Computed values

Crystal; Space group; Case; measured; Theory; Remark; Result
monoclinic Ca₂PtGa intermetallic; P2₁/m; -; -; r2SCAN meta-GGA; -; elastic constant (C46) 1.7 GPa
tetragonal Cu₂GeTe₄; I4̄2m; -; -; r2SCAN+rVV10; -; "band centre from the Fermi level (filled shells, Te 5s) -11.26 eV; electrons per atom (filled shells, Te 5p) 4.3; band centre from the Fermi level (filled shells, Te 5p) -2.81 eV"
orthorhombic tricopper germanide; -; (010) facet, outermost layer 2 Cu, subsurface CuGe; Cu3Ge (ε1, orthorhombic, Pmmn): work function 4.47 eV (film, epitaxial on c-plane sapphire, average, calibrated against HOPG, KPFM); r2SCAN meta-GGA; -; work function 4.50 eV
monoclinic gadolinium oxide GdO₂; C2/m; -; -; LDA+U+SOC; -; net moment 2.32 μB per atom
cubic sodium yttrium fluoride NaY₃F₁₀; Fm3̄m; -; -; HSE06 hybrid DFT; -; "calculated least direct gap 8.70 eV; calculated band gap with spin-orbit coupling 8.70 eV"
orthorhombic yttrium iridium selenide Y₄IrSe₃; Cmmm; -; -; r2SCAN meta-GGA; -; states at the Fermi level 0.38 per eV per atom
orthorhombic CrRh₄Pt intermetallic; Pmmm; -; -; r2SCAN meta-GGA; -; "shear modulus 136 GPa; Young's modulus 345 GPa; Poisson ratio 0.27; density 13.1 g/cm³; hydrostatic bulk modulus 248 GPa; universal anisotropy index 0.34"
crystalline Zr3WN4 on amorphous Al2O3 with 7 O/nm² between them; -; -; -; r2SCAN meta-GGA; "a learned potential made the glass; this method failed its lab check"; effective work function 4.861 eV
orthorhombic molybdenum digermanide; Fddd; -; -; DFT (PBEsol); doubtful: it relaxed to a cell whose proportions differ from the given one's by over 8%; "density of states within about 0.2 eV of the Fermi level 0.389 states/eV per atom; Drude plasma energy (mean over directions) 2.708 eV; resistivity times mean free path, ρλ (mean over directions) 23.91 10⁻¹⁶ Ω m²"
rhombohedral barium rhodium germanide Ba₂RhGe; R3m; -; -; r2SCAN+rVV10; -; "exfoliation energy 34.9 meV/Å²; exfoliation energy 144 meV/atom; layer states at Fermi level 0.81 per eV per atom; layer work function 2.63 eV; layer net moment 0.60 μB per formula unit"
trigonal ordered MgSe₀.₅S₀.₅; P3m1; -; -; r2SCAN meta-GGA; -; "powder d 0.94 pm/V; largest d with pump and harmonic polarised alike 1.10 pm/V; Miller ratio 0.035 pm/V"
orthorhombic cobalt tetraborate; Cmcm; -; -; r2SCAN+U; -; "nearest neighbours (B–O) 1.43 Å; nearest neighbours (Co–O) 2.04 Å"
tetragonal TaCo₄Al₅ intermetallic; P4/mmm; -; -; SevenNet-0 (machine-learned potential); -; lowest optical phonon at the zone centre (negative if imaginary) 64.82 cm⁻¹
monoclinic strontium tin selenide SrSn₃Se₄; Pm; p-type carriers; -; r2SCAN + SOC; The undoped crystal's own electrons and holes change the coefficient by 10 μV/K or more up to 10¹⁸ per cm³ at 900 K, and the second set's often at heavier doping and lower temperature too. Those values hang on the gap, and on giving electrons and holes the same relaxation time. r2SCAN usually makes a gap too narrow. HSE06 gives these bands a gap of 0.83 eV; "Seebeck coefficient at 300 K (doping 1e+18 per cm³) 381 μV/K; Seebeck coefficient at 300 K (doping 1e+19 per cm³) 193 μV/K; Seebeck coefficient at 300 K (doping 1e+20 per cm³) 51 μV/K; Seebeck coefficient at 300 K (doping 1e+21 per cm³) 34 μV/K"
tetragonal Mg₂Rh intermetallic; I4/mmm; -; -; r2SCAN meta-GGA; -; "plasma energy 5.6 eV; root mean square Fermi speed 0.81 ×10⁶ m/s; states of both spins at Fermi level 0.30 per eV per atom; electron phonon coupling lambda 0.17; transport electron phonon coupling 0.17; phonon energy below which half of the transport coupling lies 15 meV"
orthorhombic nickel scandium sulfide NiSc₆S₄; Cmcm; -; -; r2SCAN meta-GGA; -; energy of formation -1.63 eV per atom
tetragonal Ag₂CaSiTe₄; I4̄2m; -; -; r2SCAN meta-GGA; signs depend on the cell's orientation; second-harmonic coefficient (d14) -60.7 pm/V
triclinic CuC₃NH₄I; P1̄; N-site O, chemical potential limit: equilibrium with host decomposition phases; -; r2SCAN+rVV10 with HSE06 band edges; further charges may be stable; formation energy with Fermi level at valence band top (charge 0) 1.39 eV
tetragonal barium cobalt fluoride Ba₂CoF₆; I4/mmm; -; -; HSE06 hybrid DFT; -; calculated least direct gap 5.04 eV
trigonal Sn₃TaS₂Se₆; P3m1; neutral antisite S on the Se sublattice (site 5 of 6), 36-atom supercell, elemental reference states; -; r2SCAN meta-GGA; doubtful: it includes the strain energy of another functional's geometry; defect formation energy -0.22 eV
ReB2-type tungsten diboride; -; -; -; r2SCAN meta-GGA; -; "elastic constant (C11) 611 GPa; elastic constant (C12) 173 GPa; elastic constant (C13) 100 GPa; elastic constant (C33) 977 GPa; elastic constant (C44) 291 GPa"
half-Heusler niobium iron antimonide; -; -; -; HSE06 + SOC; -; undoped Seebeck coefficient with scattering by density of states (900 K) -676 μV/K
hexagonal rubidium rhodium bromide Rb₃Rh₂Br₉; P6₃/mmc; 300 K; -; r2SCAN+rVV10; -; "cubic forces at classical thermal displacements percent of harmonic 22; four phonon percent of heat carrying phonons scattering 21; tunnelling percent of conductivity 28"
tetragonal TaCuAu₂ intermetallic; P4mm; -; -; r2SCAN meta-GGA; -; "mean Bader charge (Ta) 1.00 e; mean Bader charge (Cu) -0.20 e; mean Bader charge (Au) -0.40 e"